## Zr2VC3 [I4/mmm]
DFT (PBEsol) results
lowest zone-centre optic mode frequency (negative when imaginary): 168.1 cm^-1

## Na₂Fe(CO₃)(SO₄) [P2₁/m]
r2SCAN+U results
E above hull: 54 meV per atom
crystal density: 2.76 g/cm³

## rubidium uranyl nitrate [R3̄c]
r2SCAN meta-GGA results
volume: 15.1 Å³ per atom

## ordered LiTlS₀.₅Te₁.₅ [C2], +1% (001) biaxial strain, out-of-plane dimension fixed
DFT (PBEsol) results
remark: without LO-TO splitting
top zone-centre optical mode: 373 cm^-1